When CdFe3N4 (space group Pc) is calculated with DFT (PBEsol), the cell volume V (16 atoms) is 166.3 Å³ and the volume per atom is 10.39 Å³.
We ran DFT (PBEsol) on LaCoPb (space group P4/nmm) and found that its cell volume V (Z = 2) is 144.2 Å³.
We ran HSE06 hybrid DFT on NaCd$_2$InS$_4$ (space group I$\bar{4}$2m) and found that its cell volume V is 417.8 Å³ and its number of atoms in the cell is 16.
We ran DFT (PBEsol) on TaIr5 (space group Cmmm) and found that its cell volume V (Z = 2) is 173.7 Å³ and its volume per atom is 14.48 Å³.
When IrNi$_4$ (space group I4/mmm) is calculated with SevenNet-l3i5 (machine-learned potential), the cell volume V (Z = 2) is 117.6 Å³.
When Co$_2$Cu$_3$ (space group R$\bar{3}$m) is calculated with EAM (force field), the cell volume V (hexagonal axes, 15 atoms) is 173.0 Å³.
When Ti$_3$NbCN$_3$ (space group P4mm) is calculated with r2SCAN meta-GGA, the cell volume V (Z = 1) is 79.86 Å³.
When Cs$_2$TlCl$_5$ (space group I4mm) is calculated with r2SCAN+D4, the cell volume V is 582.3 Å³ and the number of formula units Z is 2.
When BaIr$_2$B$_2$ (space group Fddd) is calculated with HSE06 hybrid DFT, the cell volume V is 635.9 Å³ and the number of atoms in the cell is 40.
When BaYCuTeSe$_2$ (space group Cmcm) is calculated with r2SCAN+rVV10, the cell volume V is 673.0 Å³ and the number of formula units Z is 4.
When Ta$_2$Al$_3$ (space group C2/m) is calculated with SevenNet-l3i5 (machine-learned potential) (remark: doubtful: it relaxed to a cell whose proportions differ from the given one's by over 8%), the cell volume V is 164.3 Å³ and the number of atoms in the cell is 10.
When CaAsO$_2$Cl (space group P2$_1$/m) is calculated with r2SCAN meta-GGA, the cell volume V (10 atoms) is 179.0 Å³.
When PtAlO$_4$ (space group Pmmm) is calculated with MACE-MPA-0 (machine-learned potential), the cell volume V is 124.3 Å³ and the number of formula units Z is 2.
We ran DFT (PBEsol) on AgAlTe$_2$ (space group Pna2$_1$) and found that its cell volume V (Z = 4) is 478.2 Å³.
We ran r2SCAN+rVV10 on Ga$_3$Se$_4$ (space group C2/m) and found that its cell volume V is 730.0 Å³ and its number of atoms in the cell is 28.
We ran DFT (PBEsol) on Ba$_3$SrMg$_2$P$_4$ (space group Cm) and found that its cell volume V (20 atoms) is 572.4 Å³.
We ran r2SCAN+rVV10 on BaSi$_2$ (space group Fd$\bar{3}$m) and found that its cell volume V is 1384 Å³, its number of formula units Z is 16 and its volume per atom is 28.84 Å³.
When Pd$_2$InAl (space group P4/mmm) is calculated with r2SCAN meta-GGA, the cell volume V (4 atoms) is 63.32 Å³.
When Ca$_2$Li$_2$HfSe$_5$ (space group C2/m) is calculated with r2SCAN+D3(BJ), the cell volume V (Z = 2) is 442.6 Å³ and the volume per atom is 22.13 Å³.
When RbAgSc2S4 (space group P-6m2) is calculated with WC, the cell volume V (8 atoms) is 168.4 Å³.
When V2O5 (space group P42/m) is calculated with r2SCAN+U, the cell volume V is 159.5 Å³ and the number of formula units Z is 2.
We ran r2SCAN+rVV10 on RbYbI$_3$ (space group Pnma) and found that its cell volume V is 805.4 Å³, its number of formula units Z is 4 and its volume per atom is 40.27 Å³.
We ran MACE-MPA-0 (machine-learned potential) on CoAl$_6$ (space group C2/m) and found that its cell volume V (Z = 2) is 207.9 Å³.
We ran r2SCAN meta-GGA on La2TiAlSe6 (space group Fm-3m) and found that its cell volume V (Z = 4) is 961.4 Å³.
When PbSnSTe (space group P21/m) is calculated with r2SCAN meta-GGA, the cell volume V is 238.1 Å³, the number of atoms in the cell is 8 and the volume per atom is 29.76 Å³.
We ran HSE06 hybrid DFT on Hf$_3$MnP$_4$ (space group P3m1) and found that its cell volume V (8 atoms) is 130.5 Å³ and its volume per atom is 16.31 Å³.
We ran DFT-LDA on PdGa (space group Pm$\bar{3}$m) and found that its cell volume V (2 atoms) is 28.04 Å³.
When AgBiO2 (space group R-3m) is calculated with HSE06 hybrid DFT, the cell volume V (hexagonal axes) is 220.8 Å³, the number of atoms in the cell is 12 and the volume per atom is 18.40 Å³.
When NF$_3$·3HF (space group P1) is calculated with r2SCAN+rVV10, the cell volume V is 107.3 Å³ and the number of atoms in the cell is 10.
We ran PET-OMat-S (machine-learned potential) on Ti2NbCrC3 (space group Cm) and found that its cell volume V is 159.4 Å³ and its number of atoms in the cell is 14.
When Ga2Ti2O7 (space group P21/c) is calculated with r2SCAN meta-GGA, the cell volume V is 275.7 Å³ and the number of formula units Z is 2.
We ran rigid-ion Morse (force field) on Sr$_2$ZrTiO$_6$ (space group I4/m) and found that its cell volume V is 262.0 Å³ and its number of formula units Z is 2.